Calculated properties

DFT-r2SCAN predicts that Sc2IrPdAl4 in Amm2 has a scandium 3d density of states at the Fermi energy per eV per scandium atom of 0.90, an iridium 5d density of states at the Fermi energy per eV per iridium atom of 0.35, a palladium 4d density of states at the Fermi energy per eV per palladium atom of 0.15 and an aluminum 3p density of states at the Fermi energy per eV per aluminum atom of 0.37.
r²SCAN+U+rVV10 gives FrV2Cl8 in C2/m a vanadium 3d density of states at the Fermi energy per eV per vanadium atom of 2.28 and a chlorine 3p density of states at the Fermi energy per eV per chlorine atom of 0.30.
r²SCAN+U gives Ag2FeF6 in C2/m a silver 4d density of states at the Fermi energy per eV per silver atom of 1.27, an iron 3d density of states at the Fermi energy per eV per iron atom of 0.086 and a fluorine 2p density of states at the Fermi energy per eV per fluorine atom of 0.21.
DFT-r2SCAN gives FeRh3Sb8 in P2/m an iron 3d density of states at the Fermi energy per eV per iron atom of 0.40, a rhodium 4d density of states at the Fermi energy per eV per rhodium atom of 0.21, an antimony 5s density of states at the Fermi energy per eV per antimony atom of 0.017 and an antimony 5p density of states at the Fermi energy per eV per antimony atom of 0.19.
DFT-r2SCAN gives Y3Mn2Ni7 in R-3m an yttrium 4d density of states at the Fermi energy per eV per yttrium atom of 0.46, a manganese 3d density of states at the Fermi energy per eV per manganese atom of 0.37 and a nickel 3d density of states at the Fermi energy per eV per nickel atom of 0.41.
r²SCAN+rVV10 predicts that As10Te3 in R-3m has an arsenic 4s density of states at the Fermi energy per eV per arsenic atom of 0.015, an arsenic 4p density of states at the Fermi energy per eV per arsenic atom of 0.079, a tellurium 5s density of states at the Fermi energy per eV per tellurium atom of 0.010 and a tellurium 5p density of states at the Fermi energy per eV per tellurium atom of 0.050.
DFT-r2SCAN predicts that SrAl2Ge2 in I4/mmm has a strontium 4d density of states at the Fermi energy per eV per strontium atom of 0.11, an aluminum 3p density of states at the Fermi energy per eV per aluminum atom of 0.036, a germanium 4s density of states at the Fermi energy per eV per germanium atom of 0.015 and a germanium 4p density of states at the Fermi energy per eV per germanium atom of 0.13.
DFT-r2SCAN predicts that PtAu2Zn4 in Cmmm has a platinum 5d density of states at the Fermi energy per eV per platinum atom of 0.17, a gold 5d density of states at the Fermi energy per eV per gold atom of 0.068 and a zinc 3d density of states at the Fermi energy per eV per zinc atom of 0.006.
DFT-r2SCAN predicts that Ni2FeAl in I4/mmm has a nickel 3d density of states at the Fermi energy per eV per nickel atom of 1.09, an iron 3d density of states at the Fermi energy per eV per iron atom of 1.29 and an aluminum 3p density of states at the Fermi energy per eV per aluminum atom of 0.34.
DFT-r2SCAN predicts that Zr5CuBi3 in P63/mcm has a zirconium 4d density of states at the Fermi energy per eV per zirconium atom of 0.73, a copper 3d density of states at the Fermi energy per eV per copper atom of 0.13, a bismuth 6s density of states at the Fermi energy per eV per bismuth atom of 0.010 and a bismuth 6p density of states at the Fermi energy per eV per bismuth atom of 0.069.
DFT-r2SCAN predicts that Ti6VSb2 in P-62m has a titanium 3d density of states at the Fermi energy per eV per titanium atom of 0.95, a vanadium 3d density of states at the Fermi energy per eV per vanadium atom of 0.72, an antimony 5s density of states at the Fermi energy per eV per antimony atom of 0.006 and an antimony 5p density of states at the Fermi energy per eV per antimony atom of 0.099.
DFT-r2SCAN gives YPdAl in Pbcm an yttrium 4d density of states at the Fermi energy per eV per yttrium atom of 0.94, a palladium 4d density of states at the Fermi energy per eV per palladium atom of 0.17 and an aluminum 3p density of states at the Fermi energy per eV per aluminum atom of 0.55.
DFT-r2SCAN gives Sc2Hf4C3S3 in C2/c a scandium 3d density of states at the Fermi energy per eV per scandium atom of 0.53, a hafnium 5d density of states at the Fermi energy per eV per hafnium atom of 0.66, a carbon 2p density of states at the Fermi energy per eV per carbon atom of 0.075 and a sulfur 3p density of states at the Fermi energy per eV per sulfur atom of 0.058.
DFT-r2SCAN gives Ba2Rh4Sn3Bi in P-4m2 a barium 5d density of states at the Fermi energy per eV per barium atom of 0.44, a rhodium 4d density of states at the Fermi energy per eV per rhodium atom of 0.68, a tin 5s density of states at the Fermi energy per eV per tin atom of 0.059, a tin 5p density of states at the Fermi energy per eV per tin atom of 0.41, a bismuth 6s density of states at the Fermi energy per eV per bismuth atom of 0.040 and a bismuth 6p density of states at the Fermi energy per eV per bismuth atom of 0.56.
r²SCAN+rVV10 gives Cs2PbAs2S6 in P-3m1 a lead 6s density of states at the Fermi energy per eV per lead atom of 0.008, a lead 6p density of states at the Fermi energy per eV per lead atom of 0.00, an arsenic 4s density of states at the Fermi energy per eV per arsenic atom of 0.001, an arsenic 4p density of states at the Fermi energy per eV per arsenic atom of 0.00 and a sulfur 3p density of states at the Fermi energy per eV per sulfur atom of 0.053.
DFT-r2SCAN predicts that Y5Au2Sb in I4/mcm has an yttrium 4d density of states at the Fermi energy per eV per yttrium atom of 0.96, a gold 5d density of states at the Fermi energy per eV per gold atom of 0.075, an antimony 5s density of states at the Fermi energy per eV per antimony atom of 0.016 and an antimony 5p density of states at the Fermi energy per eV per antimony atom of 0.16.
DFT-r2SCAN gives LiMoFeAl in F-43m a molybdenum 4d density of states at the Fermi energy per eV per molybdenum atom of 0.075, an iron 3d density of states at the Fermi energy per eV per iron atom of 0.037 and an aluminum 3p density of states at the Fermi energy per eV per aluminum atom of 0.057.
DFT-r2SCAN gives Pd2Pt2Cu3 in C2/m a palladium 4d density of states at the Fermi energy per eV per palladium atom of 0.98, a platinum 5d density of states at the Fermi energy per eV per platinum atom of 1.08 and a copper 3d density of states at the Fermi energy per eV per copper atom of 0.34.
DFT-r2SCAN predicts that Ag3SeS in P-1 has a silver 4d density of states at the Fermi energy per eV per silver atom of 0.093, a selenium 4p density of states at the Fermi energy per eV per selenium atom of 0.35 and a sulfur 3p density of states at the Fermi energy per eV per sulfur atom of 0.34.
DFT-r2SCAN predicts that Ag4InGa2 in P1 has a silver 4d density of states at the Fermi energy per eV per silver atom of 0.049, an indium 5s density of states at the Fermi energy per eV per indium atom of 0.099, an indium 5p density of states at the Fermi energy per eV per indium atom of 0.37, a gallium 4s density of states at the Fermi energy per eV per gallium atom of 0.096 and a gallium 4p density of states at the Fermi energy per eV per gallium atom of 0.34.
DFT-r2SCAN predicts that Hf4Sn2CN in P-3m1 has a hafnium 5d density of states at the Fermi energy per eV per hafnium atom of 0.44, a tin 5s density of states at the Fermi energy per eV per tin atom of 0.032, a tin 5p density of states at the Fermi energy per eV per tin atom of 0.22, a carbon 2p density of states at the Fermi energy per eV per carbon atom of 0.056 and a nitrogen 2p density of states at the Fermi energy per eV per nitrogen atom of 0.079.
DFT-r2SCAN gives La6RhIr2Pd in R3 a lanthanum 5d density of states at the Fermi energy per eV per lanthanum atom of 0.69, a lanthanum 4f density of states at the Fermi energy per eV per lanthanum atom of 0.074, a rhodium 4d density of states at the Fermi energy per eV per rhodium atom of 0.15, an iridium 5d density of states at the Fermi energy per eV per iridium atom of 0.14 and a palladium 4d density of states at the Fermi energy per eV per palladium atom of 0.093.
DFT-r2SCAN gives LaNi3Pt2 in P6/mmm a lanthanum 5d density of states at the Fermi energy per eV per lanthanum atom of 0.22, a lanthanum 4f density of states at the Fermi energy per eV per lanthanum atom of 0.044, a nickel 3d density of states at the Fermi energy per eV per nickel atom of 0.82 and a platinum 5d density of states at the Fermi energy per eV per platinum atom of 0.28.
DFT-r2SCAN predicts that W4SiB in P4/mcc has a tungsten 5d density of states at the Fermi energy per eV per tungsten atom of 0.63, a silicon 3p density of states at the Fermi energy per eV per silicon atom of 0.069 and a boron 2p density of states at the Fermi energy per eV per boron atom of 0.073.